First-principles data

Compound; Space group; Method; Remark; Result
strontium platinum arsenide SrPt₃As; P4mm, no. 99; r²SCAN; -; "unit cell volume 97.00 Å³; number of formula units Z 1; volume per atom 19.40 Å³"
InSb₃STeSe₄; Cm, no. 8; rVV10; -; unit cell volume (20 atoms) 573.3 Å³
NaSr₂O₆Cl; Fm-3m, no. 225; PBE; -; unit cell volume (40 atoms) 484.0 Å³
cubic double perovskite barium magnesium rhenium oxide; -; PET-OMat-S (machine-learned potential); -; unit cell volume (Z = 4) 547.3 Å³
Ru (ruthenium); Fm-3m, no. 225; LAK; -; "unit cell volume (4 atoms) 56.54 Å³; volume per atom 14.14 Å³"
CsK2Au3As2; R-3m; PBEsol; -; "unit cell volume (hexagonal axes) 671.8 Å³; number of atoms in the cell 24"
gallium scandium oxide GaScO₃; Cm, no. 8; PET-OMAD-S (machine-learned potential); -; unit cell volume (Z = 4) 222.8 Å³
Ra2ThPt2Au4; P-3m1; r²SCAN; -; "unit cell volume 244.3 Å³; number of atoms in the cell 9"
NiAs2; C2/c; PBE; -; unit cell volume (12 atoms) 219.5 Å³
InAs (indium arsenide); P6₃/mmc, no. 194; PET-MAD-S 1.6 (machine-learned potential); -; "unit cell volume (Z = 2) 93.23 Å³; volume per atom 23.31 Å³"
Ag₄Pt₅ intermetallic; I4/mmm, no. 139; r²SCAN; -; unit cell volume (18 atoms) 288.9 Å³
InAl₂GaP₃Sb; Pm, no. 6; HSE06; -; "unit cell volume (8 atoms) 189.8 Å³; volume per atom 23.72 Å³"
DyNi₄Al intermetallic; Cmmm, no. 65; r²SCAN; -; "unit cell volume (Z = 2) 164.8 Å³; volume per atom 13.73 Å³"
SrIr₂ intermetallic; Fd-3m, no. 227; r²SCAN; -; unit cell volume (24 atoms) 456.5 Å³
LiBC₂O₆; I-42d, no. 122; r²SCAN; -; unit cell volume (Z = 4) 397.6 Å³
Hf₃Si₃N₈; C2, no. 5; PBEsol; -; "unit cell volume 322.5 Å³; number of atoms in the cell 28"
molybdenum tungsten selenide MoWSe₄; P-3m1, no. 164; GFN1-xTB (tight binding); doubtful: it relaxed to a cell whose proportions differ from the given one's by over 8%; "unit cell volume (12 atoms) 231.9 Å³; volume per atom 19.33 Å³"
cesium gold sulfide CsAuS; Pmma, no. 51; r²SCAN+rVV10; -; unit cell volume (Z = 2) 194.8 Å³
pyrite-type NiS2; Pa-3; PET-OMat (a learned potential that was trained on PBE), at its own relaxed structure and not DFT's; -; "unit cell volume 177.1 Å³; number of formula units Z 4; volume per atom 14.76 Å³"
AcP (actinium phosphide); Fm-3m, no. 225; r²SCAN; -; unit cell volume (Z = 4) 251.7 Å³
cesium iron titanium selenide CsFeTiSe₃; P2₁/m, no. 11; r²SCAN+rVV10; -; "unit cell volume 311.2 Å³; number of formula units Z 2"
TiNb4N5; C2/m; PBEsol; -; "unit cell volume (Z = 2) 205.2 Å³; volume per atom 10.26 Å³"
rubidium sodium plutonium oxide Rb₄NaPu₃O₈; C2/m, no. 12; r²SCAN+U; -; "unit cell volume 571.2 Å³; number of formula units Z 2"
LaRuAsO; P4/nmm; HSE06; -; unit cell volume (Z = 2) 144.3 Å³